tetragonal Li3Au4Al [I4/mmm] was studied in r²SCAN, where its resistivity times mean free path along worst axis equals 10.4 ×10⁻¹⁶ Ω m². Within r²SCAN, triclinic ordered Mg0.8Zn0.2In [P-1] is found to have a resistivity times mean free path along worst axis of 11.8 ×10⁻¹⁶ Ω m². Within r2SCAN+rVV10, rhombohedral BaSrCuGa [R3m] is found to have a resistivity times mean free path along worst axis of 49.8 ×10⁻¹⁶ Ω m² and a spin polarisation of current of -2 %. Within r²SCAN, rhombohedral Ba3Pd8Ag [R3m] is found to have a resistivity times mean free path along worst axis of 28.9 ×10⁻¹⁶ Ω m². Within r²SCAN, orthorhombic Mg4Ag5 [Immm] is found to have a resistivity times mean free path along worst axis of 11.7 ×10⁻¹⁶ Ω m². hexagonal Er5Ru19P12 [P-62m] was studied in r²SCAN, where its resistivity times mean free path along worst axis equals 67.6 ×10⁻¹⁶ Ω m². CaGaP [Pnma] was studied in r²SCAN, where its resistivity times mean free path along worst axis equals 351 ×10⁻¹⁶ Ω m². trigonal Ru2Rh2Pt [P-3m1] was studied in r²SCAN, where its resistivity times mean free path along worst axis equals 11.3 ×10⁻¹⁶ Ω m². orthorhombic Yb2Au [Pnma] was studied in r²SCAN, where its resistivity times mean free path along worst axis equals 32.6 ×10⁻¹⁶ Ω m². Within r²SCAN, tetragonal LaNiPdGa2 [P4/nmm] is found to have a resistivity times mean free path along worst axis of 27.4 ×10⁻¹⁶ Ω m². orthorhombic Pd3InSb2 [Cmcm] was studied in r²SCAN, where its resistivity times mean free path along worst axis equals 19.6 ×10⁻¹⁶ Ω m². Within r²SCAN, monoclinic KEu(NH2)3 [P21/c] is found to have a resistivity times mean free path along worst axis of 212 ×10⁻¹⁶ Ω m² and a spin polarisation of current of -43 %. Within r2SCAN+U, orthorhombic Co3O5F [Pmn21] is found to have a resistivity times mean free path along worst axis of 178 ×10⁻¹⁶ Ω m² and a spin polarisation of current of -100 %. Within r²SCAN, triclinic Cu7O4(TeO4)2(SO4)2 [P-1] is found to have a resistivity times mean free path along worst axis of 309 ×10⁻¹⁶ Ω m² and a spin polarisation of current of 100 %. Within r²SCAN, orthorhombic ZrAsTe [Immm] is found to have a resistivity times mean free path along worst axis of 173 ×10⁻¹⁶ Ω m². orthorhombic LaAgSn2 [Cmcm] was studied in r²SCAN, where its resistivity times mean free path along worst axis equals 26.6 ×10⁻¹⁶ Ω m². Sn2TaS2 [P63/mmc] was studied in r2SCAN+rVV10, where its resistivity times mean free path along worst axis equals 259 ×10⁻¹⁶ Ω m². Within r²SCAN, orthorhombic V2MnB2 [Immm] is found to have a resistivity times mean free path along worst axis of 15.4 ×10⁻¹⁶ Ω m². Within r²SCAN, orthorhombic La2Zn3Al [Imm2] is found to have a resistivity times mean free path along worst axis of 18.7 ×10⁻¹⁶ Ω m² and a spin polarisation of current of 15 %. Within r²SCAN, hexagonal ScNiIn [P-62m] is found to have a resistivity times mean free path along worst axis of 21.7 ×10⁻¹⁶ Ω m². Within r²SCAN, orthorhombic BaVN3 [Cmcm] is found to have a resistivity times mean free path along worst axis of 421 ×10⁻¹⁶ Ω m². Within r²SCAN, La6CO5 [C2/m] is found to have a resistivity times mean free path along worst axis of 15.8 ×10⁻¹⁶ Ω m². Within r²SCAN, hexagonal Mg6CoIn2 [P-62m] is found to have a resistivity times mean free path along worst axis of 21.3 ×10⁻¹⁶ Ω m². monoclinic AuIn3Sn [C2/m] was studied in r²SCAN, where its resistivity times mean free path along worst axis equals 16.8 ×10⁻¹⁶ Ω m².